Computed values

## Hg2Zn3O5 (Pc, No. 7)
PET-MAD, harmonic, at constant volume, on a structure that the potential relaxed and DFT didn't results
lattice specific heat Cv at 298 K (harmonic phonons, ML potential): 207 J/(mol K)

## ZrWO5 (P-1)
PET-MAD, harmonic, at constant volume, on a structure that the potential relaxed and DFT didn't results
lattice specific heat Cv at 298 K (harmonic phonons, ML potential): 130.9 J/(mol K)

## Ca10Sb4O3 (I4/mmm, No. 139), element: Ca
a learned potential, harmonic, at constant volume, without any electrons' part, on a structure that the potential relaxed and DFT didn't results
lattice specific heat Cv at 298 K (harmonic phonons, ML potential): 391 J/(mol K)

## TiMo4N3 (Cmcm, No. 63)
a learned potential, harmonic, at constant volume, without any electrons' part, on a structure that the potential relaxed and DFT didn't results
lattice specific heat Cv at 298 K (harmonic phonons, ML potential): 155.2 J/(mol K)

## BiCu(CO3)2 (P2_1, No. 4)
PET-MAD, harmonic, at constant volume, on a structure that the potential relaxed and DFT didn't results
lattice specific heat Cv at 298 K (harmonic phonons, ML potential): 159 J/(mol K)

## Cu2SnTaTe5 (P2, No. 3)
PET-MAD, harmonic, at constant volume, on a structure that the potential relaxed and DFT didn't results
lattice specific heat Cv at 298 K (harmonic phonons, ML potential): 217.8 J/(mol K)

## Ni3MoO6 (P2_1/c, No. 14)
PET-OMat, harmonic, at constant volume, on a structure that the potential relaxed and DFT didn't results
lattice specific heat Cv at 298 K (harmonic phonons, ML potential): 194 J/(mol K)

## Sc3SeS2 (P6_3/mmc, No. 194)
a learned potential, harmonic, at constant volume, without any electrons' part, on a structure that the potential relaxed and DFT didn't results
lattice specific heat Cv at 298 K (harmonic phonons, ML potential): 135.0 J/(mol K)

## La5In2 (Ibam, No. 72)
a learned potential, harmonic, at constant volume, without any electrons' part, on a structure that the potential relaxed and DFT didn't results
lattice specific heat Cv at 298 K (harmonic phonons, ML potential): 172.2 J/(mol K)

## Hf2SiO6 (P2/c)
PET-MAD, harmonic, at constant volume, on a structure that the potential relaxed and DFT didn't results
lattice specific heat Cv at 298 K (harmonic phonons, ML potential): 157.5 J/(mol K)

## YZr2N3 (P-3m1), element: N
a learned potential, harmonic, at constant volume, without any electrons' part, on a structure that the potential relaxed and DFT didn't results
lattice specific heat Cv at 298 K (harmonic phonons, ML potential): 117.6 J/(mol K)

## Ge5Te3 (Cmcm, No. 63)
PET-MAD, harmonic, at constant volume, on a structure that the potential relaxed and DFT didn't results
lattice specific heat Cv at 298 K (harmonic phonons, ML potential): 188.8 J/(mol K)

## GdCu3O3 (P2/c, No. 13)
PET-OMat, harmonic, at constant volume, on a structure that the potential relaxed and DFT didn't results
lattice specific heat Cv at 298 K (harmonic phonons, ML potential): 147.0 J/(mol K)

## SrMgIn2O5 (Cmcm, No. 63)
PET-MAD, harmonic, at constant volume, on a structure that the potential relaxed and DFT didn't results
lattice specific heat Cv at 298 K (harmonic phonons, ML potential): 183.6 J/(mol K)

## ZrTi2C (R-3m, No. 166)
PET-MAD, harmonic, at constant volume, on a structure that the potential relaxed and DFT didn't results
lattice specific heat Cv at 298 K (harmonic phonons, ML potential): 81.6 J/(mol K)

## AgIn(SO4)2 (C2/m, No. 12)
a learned potential, harmonic, at constant volume, without any electrons' part, on a structure that the potential relaxed and DFT didn't results
lattice specific heat Cv at 298 K (harmonic phonons, ML potential): 197 J/(mol K)

## Sn2MoO4 (P4_2/m, No. 84)
PET-MAD, harmonic, at constant volume, on a structure that the potential relaxed and DFT didn't results
lattice specific heat Cv at 298 K (harmonic phonons, ML potential): 141.4 J/(mol K)

## spinel cadmium gallate (CdGa2O4)
a learned potential, harmonic, at constant volume, without any electrons' part, on a structure that the potential relaxed and DFT didn't results
lattice specific heat Cv at 298 K (harmonic phonons, ML potential): 133.0 J/(mol K)
measured: heat capacity = 138.5 J/(mol K) (298 K)

## K4(SeS)(CO3) (P3m1, No. 156)
a learned potential, harmonic, at constant volume, on a structure that the potential relaxed and DFT didn't results
lattice specific heat Cv at 298 K (harmonic phonons, ML potential): 202 J/(mol K)

## Y3WN5 (P21/m)
PET-MAD, harmonic, at constant volume, on a structure that the potential relaxed and DFT didn't results
lattice specific heat Cv at 298 K (harmonic phonons, ML potential): 172.8 J/(mol K)

## YCu3O6 (P6_3mc, No. 186)
PET-MAD, harmonic, at constant volume, on a structure that the potential relaxed and DFT didn't results
lattice specific heat Cv at 298 K (harmonic phonons, ML potential): 188 J/(mol K)

## Hf3Ni2Si3 (Cmcm)
a learned potential, harmonic, at constant volume, without any electrons' part, on a structure that the potential relaxed and DFT didn't results
lattice specific heat Cv at 298 K (harmonic phonons, ML potential): 178.4 J/(mol K)

## Cu2AuGe (Pmma, No. 51)
PET-MAD, harmonic, at constant volume, on a structure that the potential relaxed and DFT didn't results
lattice specific heat Cv at 298 K (harmonic phonons, ML potential): 95.2 J/(mol K)

## ZnHfTa2O8 (C2/c)
a learned potential, harmonic, at constant volume, without any electrons' part, on a structure that the potential relaxed and DFT didn't results
lattice specific heat Cv at 298 K (harmonic phonons, ML potential): 224 J/(mol K)